DFT results

[r2SCAN+rVV10] Sc₂MgGeP₄ (space group No. 156): volume of the unit cell = 162.5 Å³, number of formula units Z = 1
[vdW-DF3-opt2] ilmenite-type CoTiO₃: conventional cell volume (hexagonal axes) = 302.7 Å³, number of atoms in the cell = 30
[r2SCAN+rVV10] Cu₂MoTe₅ (space group No. 1): conventional cell volume (Z = 8) = 1652 Å³, volume per atom = 25.82 Å³
[PBE] ZnMnFeF6 (space group C2/m): unit cell volume = 458.6 Å³, number of formula units Z = 4
[r2SCAN+U] Ti₂VO₄ (space group No. 2): unit cell volume = 161.8 Å³, number of atoms in the cell = 14
[r2SCAN+rVV10] SrGeSe2 (space group Pnma): cell volume = 450.1 Å³, number of atoms in the cell = 16, volume per atom = 28.13 Å³
[HISS] Ta₂Mo₅Co (space group No. 47): volume of the unit cell = 124.2 Å³, number of formula units Z = 1, volume per atom = 15.52 Å³
[r2SCAN+rVV10] RuIrSe₄ (space group No. 62): volume of the conventional unit cell (Z = 8) = 907.2 Å³
[r2SCAN+rVV10] Hg₃Zn₅Se₈ (space group No. 81): volume of the unit cell = 394.6 Å³, number of formula units Z = 1
[PBEsol] Pa15SnN16 (space group Im-3m): volume of the unit cell = 949.8 Å³, number of formula units Z = 2
[SevenNet-l3i5 (machine-learned potential)] TiMoCo₁₀ (space group No. 148): cell volume V (hexagonal axes) = 410.5 Å³, number of atoms in the cell = 36, volume per atom = 11.40 Å³
[PBEsol] TiMnPtAl (space group No. 216): volume of the conventional unit cell = 214.1 Å³, number of formula units Z = 4
[PBE] rock-salt ZrN (space group Fm-3m): volume of the conventional unit cell (8 atoms) = 97.08 Å³
[HSE06] ordered HgS₀.₂₅Te₀.₇₅ (space group No. 12): cell volume V = 424.0 Å³, number of atoms in the cell = 16, volume per atom = 26.50 Å³
[LDA] 4H-ZnS: volume of the conventional unit cell (Z = 4) = 148.5 Å³, volume per atom = 18.56 Å³
[r2SCAN+D4] Mg₂In₃GaO₈ (space group No. 166): cell volume V (hexagonal axes, 42 atoms) = 507.7 Å³
[PBEsol] TaNi3 (space group Pmmn): volume of the conventional unit cell = 95.07 Å³, number of atoms in the cell = 8, volume per atom = 11.88 Å³
[PBEsol] Cd₂Hg₂SeTe₃ (space group No. 156): unit cell volume = 262.3 Å³, number of atoms in the cell = 8
[r2SCAN] ilmenite-type CaPbO3 (space group R-3): volume of the unit cell (hexagonal axes, 30 atoms) = 433.8 Å³, volume per atom = 14.46 Å³
[PET-OMat-S (machine-learned potential)] In₂Te₃ (space group No. 109): volume of the conventional unit cell (20 atoms) = 882.1 Å³
[HSE06] KBaAs (space group F-43m): volume of the conventional unit cell (12 atoms) = 475.1 Å³
[r2SCAN+rVV10] ordered Hf₀.₇₅Zr₀.₂₅O₂ (space group No. 1): unit-cell volume (12 atoms) = 133.2 Å³
[PBE] rock-salt BaTe (space group Fm-3m): conventional cell volume = 352.6 Å³, number of formula units Z = 4, volume per atom = 44.07 Å³
[r2SCAN] hexagonal TaB₂: volume of the unit cell = 27.33 Å³, number of atoms in the cell = 3, volume per atom = 9.110 Å³
[r2SCAN] In3VSe4 (space group I-43m): cell volume (Z = 2) = 452.0 Å³
[rev-vdW-DF2] TiOF₂ (space group No. 99): volume of the unit cell (Z = 1) = 57.84 Å³
[r2SCAN+rVV10] Ba₂CdTe₃ (space group No. 62): cell volume V = 897.1 Å³, number of formula units Z = 4
[r2SCAN] trigonal Cs₃Sb₂Cl₉ (space group No. 150): unit cell volume (Z = 1) = 473.5 Å³, volume per atom = 33.82 Å³
[PBE] ZrMn₉In₂ (space group No. 127): unit cell volume (24 atoms) = 342.2 Å³, volume per atom = 14.26 Å³
[r2SCAN] Hg3Mg5S7Se (space group P3m1): unit cell volume (16 atoms) = 389.1 Å³
[PBEsol] Nb₄AlC₃ MAX phase: unit cell volume = 203.4 Å³, number of formula units Z = 2
[r2SCAN+rVV10] Zr2Te3Cl4 (space group Cm): unit cell volume (Z = 2) = 508.5 Å³